DFT results

When AgSeCl<sub>5</sub> (No. 15) is calculated with r2SCAN+rVV10, the electron density of states mass is 5.0 m_e, the effective density of conduction states at 300 K is 2.8e+20 per cm³, the distance to the next conduction band is 0.10 eV, the hole mass is 1.4 m_e, the hole density of states mass is 3.2 m_e and the effective density of valence states at 300 K is 1.4e+20 per cm³. We ran r2SCAN on Rb<sub>3</sub>AcSb<sub>2</sub>O<sub>6</sub> (No. 164) and found that its electron density of states mass is 1.6 m_e, its effective density of conduction states at 300 K is 5e+19 per cm³, its distance to the next conduction band is 0.87 eV, its hole mass is 1.8 m_e, its hole density of states mass is 4.9 m_e and its effective density of valence states at 300 K is 2.7e+20 per cm³. When the sodium lead uranium selenide Na<sub>2</sub>PbUSe<sub>4</sub> (No. 10) is calculated with r2SCAN+rVV10, the electron density of states mass is 8.0 m_e, the effective density of conduction states at 300 K is 5.7e+20 per cm³, the distance to the next conduction band of its spin is 0.12 eV, the hole mass is 2.1 m_e, the hole density of states mass is 5.1 m_e and the effective density of valence states at 300 K is 2.9e+20 per cm³. When the sodium silver protactinium bromide Na<sub>2</sub>AgPaBr<sub>8</sub> (No. 10) is calculated with r2SCAN+rVV10, the electron density of states mass is 27 m_e, the effective density of conduction states at 300 K is 3.5e+21 per cm³, the distance to the next conduction band is 0.15 eV, the hole mass is 1.6 m_e, the hole density of states mass is 3.3 m_e and the effective density of valence states at 300 K is 1.5e+20 per cm³. We ran r2SCAN+rVV10 on the cesium lithium thorium telluride Cs<sub>2</sub>Li<sub>2</sub>ThTe<sub>4</sub> (No. 12) and found that its electron density of states mass is 1.7 m_e, its effective density of conduction states at 300 K is 5.5e+19 per cm³, its distance to the next conduction band is 0.88 eV, its hole mass is 1.4 m_e, its hole density of states mass is 2.6 m_e and its effective density of valence states at 300 K is 1.1e+20 per cm³. When the silver zinc gallium selenide AgZn<sub>2</sub>GaSe<sub>4</sub> (No. 121) is calculated with r2SCAN, the electron density of states mass is 0.12 m_e, the effective density of conduction states at 300 K is 1e+18 per cm³, the distance to the next conduction band is 1.76 eV, the hole mass is 0.81 m_e, the hole density of states mass is 1.2 m_e and the effective density of valence states at 300 K is 3.5e+19 per cm³. When the lithium copper hafnium sulfide Li<sub>2</sub>Cu<sub>2</sub>HfS<sub>4</sub> (No. 12) is calculated with r2SCAN, the electron density of states mass is 0.79 m_e, the effective density of conduction states at 300 K is 1.8e+19 per cm³, the distance to the next conduction band is 1.71 eV, the hole mass is 0.94 m_e, the hole density of states mass is 1.7 m_e and the effective density of valence states at 300 K is 5.7e+19 per cm³. When scheelite-type europium vanadate is calculated with r2SCAN, the electron density of states mass is 13 m_e, the effective density of conduction states at 300 K is 1.1e+21 per cm³, the distance to the next conduction band of its spin is 0.00 eV, the distance to the conduction bottom of the other spin is 2.78 eV, the hole mass is 4.0 m_e and the hole density of states mass is 4.9 m_e. When the sodium thallium copper chloride NaTlCuCl<sub>6</sub> (No. 5) is calculated with r2SCAN+rVV10, the electron density of states mass is 15 m_e, the effective density of conduction states at 300 K is 1.4e+21 per cm³, the distance to the next conduction band of its spin is 0.81 eV, the hole mass is 4.1 m_e, the hole density of states mass is 8.3 m_e and the effective density of valence states at 300 K is 6e+20 per cm³. When the mercury aluminum oxide HgAl<sub>4</sub>O<sub>7</sub> (No. 15) is calculated with r2SCAN, the electron density of states mass is 0.49 m_e, the effective density of conduction states at 300 K is 8.6e+18 per cm³, the distance to the next conduction band is 1.48 eV, the hole mass is 2.3 m_e, the hole density of states mass is 8.6 m_e and the effective density of valence states at 300 K is 6.3e+20 per cm³. When the rubidium manganese chloride Rb<sub>6</sub>MnCl<sub>8</sub> (No. 225) is calculated with r2SCAN+U+rVV10, the electron density of states mass is 0.32 m_e, the effective density of conduction states at 300 K is 4.4e+18 per cm³, the distance to the next conduction band of its spin is 1.78 eV, the distance to the conduction bottom of the other spin is 0.20 eV, the hole mass is 46 m_e and the hole density of states mass is 14 m_e. We ran r2SCAN on Cs<sub>3</sub>TeF<sub>8</sub> (No. 121) and found that its electron density of states mass is 6.2 m_e, its effective density of conduction states at 300 K is 3.9e+20 per cm³, its distance to the next conduction band of its spin is 4.30 eV, its hole mass is 12 m_e, its hole density of states mass is 12 m_e and its effective density of valence states at 300 K is 1.1e+21 per cm³. When α-BaCaAlF<sub>7</sub> is calculated with r2SCAN, the electron density of states mass is 0.54 m_e, the effective density of conduction states at 300 K is 9.9e+18 per cm³, the distance to the next conduction band is 0.23 eV, the hole density of states mass is 17 m_e, the effective density of valence states at 300 K is 1.8e+21 per cm³ and the distance to the next valence band is 0.00 eV. When europium(II) tetraborate (No. 31) is calculated with r2SCAN, the electron density of states mass is 0.97 m_e, the effective density of conduction states at 300 K is 2.4e+19 per cm³, the distance to the next conduction band of its spin is 0.34 eV, the distance to the conduction bottom of the other spin is 0.87 eV and the distance to the next valence band of its spin is 0.00 eV. When KBe4SbO7 (P63mc) is calculated with r2SCAN, the electron density of states mass is 0.71 m_e, the effective density of conduction states at 300 K is 1.5e+19 per cm³, the distance to the next conduction band is 0.03 eV, the hole mass is 4.1 m_e, the hole density of states mass is 5.9 m_e and the effective density of valence states at 300 K is 3.6e+20 per cm³. We ran r2SCAN on Li<sub>8</sub>SbS<sub>6</sub> (No. 148) and found that its electron density of states mass is 2.0 m_e, its effective density of conduction states at 300 K is 7.2e+19 per cm³, its distance to the next conduction band of its spin is 2.71 eV, its hole mass is 15 m_e, its hole density of states mass is 13 m_e and its effective density of valence states at 300 K is 1.1e+21 per cm³.